{"formula": "intermetallic Rh5Ni", "sg": "P-3m1", "xc": "rVV10", "cell volume V (Z = 1) [Å³]": 83.91}
{"formula": "ditantalum pentoxide (Ta2O5)", "sg": "Pmmn", "xc": "MACE-MPA-0+D3(BJ) (machine-learned potential)", "remark": "doubtful", "cell volume V [Å³]": 196.7, "number of formula units Z": 2}